r2SCAN run on VP2 [C2/m, No. 12] finished: interband ε2 at 0.5 eV = 27, interband ε2 at 0.75 eV = 18, interband ε2 at 1 eV = 15, interband ε2 at 1.25 eV = 16, interband ε2 at 1.5 eV = 16, interband ε2 at 2 eV = 16
r2SCAN run on Ba8PdAu4 [R-3m, No. 166] finished: interband ε2 at 0.5 eV = 42, interband ε2 at 0.75 eV = 29, interband ε2 at 1 eV = 25, interband ε2 at 1.25 eV = 24, interband ε2 at 1.5 eV = 15, interband ε2 at 2 eV = 7.6
r2SCAN run on NaIr4P12 [Im-3, No. 204] finished: interband ε2 at 0.5 eV = 14, interband ε2 at 0.75 eV = 6.8, interband ε2 at 1 eV = 3.4, interband ε2 at 1.25 eV = 1.6, interband ε2 at 1.5 eV = 1.1, interband ε2 at 2 eV = 1.8
r2SCAN run on HfTiRh2 [P4/mmm, No. 123] finished: interband ε2 at 0.5 eV = 36, interband ε2 at 0.75 eV = 36, interband ε2 at 1 eV = 34, interband ε2 at 1.25 eV = 36, interband ε2 at 1.5 eV = 27, interband ε2 at 2 eV = 23
r2SCAN run on Ca2Ge3 [Cmcm, No. 63] finished: interband ε2 at 3 eV = 14, interband ε2 at 5 eV = 7.0
r2SCAN run on La2Pd4As3Te [P-4m2] finished: interband ε2 at 0.5 eV = 52, interband ε2 at 0.75 eV = 33, interband ε2 at 1 eV = 21, interband ε2 at 1.25 eV = 15, interband ε2 at 1.5 eV = 12, interband ε2 at 2 eV = 14
r2SCAN run on CaTiPt2Zn [I-4m2, No. 119] finished: interband ε2 at 0.5 eV = 67, interband ε2 at 0.75 eV = 29, interband ε2 at 1 eV = 28, interband ε2 at 1.25 eV = 15, interband ε2 at 1.5 eV = 16, interband ε2 at 2 eV = 16
r2SCAN run on Ca2CuAu4Al3 [P-4m2, No. 115] finished: interband ε2 at 3 eV = 5.5, interband ε2 at 5 eV = 5.3
r2SCAN run on Ca2LaPd2 [P21/m] finished: interband ε2 at 0.5 eV = 61, interband ε2 at 0.75 eV = 41, interband ε2 at 1 eV = 28, interband ε2 at 1.25 eV = 23, interband ε2 at 1.5 eV = 19, interband ε2 at 2 eV = 11
r2SCAN run on ErMgPd [P-62m, No. 189] finished: interband ε2 at 0.5 eV = 109, interband ε2 at 0.75 eV = 66, interband ε2 at 1 eV = 39, interband ε2 at 1.25 eV = 22, interband ε2 at 1.5 eV = 18, interband ε2 at 2 eV = 14
r²SCAN+rVV10 run on Sc3In3TiSe8 [R-3m] finished: interband ε2 at 3 eV = 12, interband ε2 at 5 eV = 11
r2SCAN run on Ca2AgZn4Al3 [P-4m2, No. 115] finished: interband ε2 at 3 eV = 12, interband ε2 at 5 eV = 4.8
r2SCAN run on Sr2Pt3GaSi4 [P-4m2, No. 115] finished: interband ε2 at 0.5 eV = 66, interband ε2 at 0.75 eV = 34, interband ε2 at 1 eV = 27, interband ε2 at 1.25 eV = 22, interband ε2 at 1.5 eV = 21, interband ε2 at 2 eV = 12
r2SCAN run on Fe2MnGa [I4/mmm, No. 139] finished: interband ε2 at 0.5 eV = 80, interband ε2 at 0.75 eV = 54, interband ε2 at 1 eV = 40, interband ε2 at 1.25 eV = 29, interband ε2 at 1.5 eV = 28, interband ε2 at 2 eV = 27
r2SCAN run on SrInAl [C2/m] finished: interband ε2 at 0.5 eV = 22, interband ε2 at 0.75 eV = 24, interband ε2 at 1 eV = 29, interband ε2 at 1.25 eV = 28, interband ε2 at 1.5 eV = 26, interband ε2 at 2 eV = 31
r2SCAN run on Hf3CuZn12 [P4/mmm, No. 123] finished: interband ε2 at 0.5 eV = 69, interband ε2 at 0.75 eV = 56, interband ε2 at 1 eV = 39, interband ε2 at 1.25 eV = 32, interband ε2 at 1.5 eV = 28, interband ε2 at 2 eV = 19
r2SCAN run on SrZnAl3 [I-4m2, No. 119] finished: interband ε2 at 0.5 eV = 29, interband ε2 at 0.75 eV = 40, interband ε2 at 1 eV = 24, interband ε2 at 1.25 eV = 19, interband ε2 at 1.5 eV = 19, interband ε2 at 2 eV = 29
r2SCAN run on Sr2Ag3Zn4In [P-4m2, No. 115] finished: interband ε2 at 3 eV = 4.3, interband ε2 at 5 eV = 3.7
r2SCAN run on CeMgZn2 [Fm-3m, No. 225] finished: interband ε2 at 0.5 eV = 24, interband ε2 at 0.75 eV = 19, interband ε2 at 1 eV = 29, interband ε2 at 1.25 eV = 41, interband ε2 at 1.5 eV = 39, interband ε2 at 2 eV = 15
r2SCAN run on Sc2Zn5In [Cmcm, No. 63] finished: interband ε2 at 0.5 eV = 91, interband ε2 at 0.75 eV = 52, interband ε2 at 1 eV = 37, interband ε2 at 1.25 eV = 33, interband ε2 at 1.5 eV = 24, interband ε2 at 2 eV = 14
r2SCAN run on Sc2Zn16Si [R3m, No. 160] finished: interband ε2 at 0.5 eV = 79, interband ε2 at 0.75 eV = 55, interband ε2 at 1 eV = 48, interband ε2 at 1.25 eV = 36, interband ε2 at 1.5 eV = 32, interband ε2 at 2 eV = 30
r2SCAN run on Mg3AgGa [C2/m] finished: interband ε2 at 0.5 eV = 124, interband ε2 at 0.75 eV = 86, interband ε2 at 1 eV = 61, interband ε2 at 1.25 eV = 47, interband ε2 at 1.5 eV = 37, interband ε2 at 2 eV = 23
r2SCAN run on ZrCuAs2 [P4/nmm] finished: interband ε2 at 3 eV = 16, interband ε2 at 5 eV = 10
r2SCAN run on CaCu8P4 [I4/m] finished: interband ε2 at 3 eV = 14, interband ε2 at 5 eV = 6.9